1. Ga2(HPO3)3 (P63/m, hexagonal): r2SCAN meta-GGA average net Bader charge per Ga atom 2.13 e, average net Bader charge per H atom -0.58 e, average net Bader charge per P atom 3.70 e, average net Bader charge per O atom -1.51 e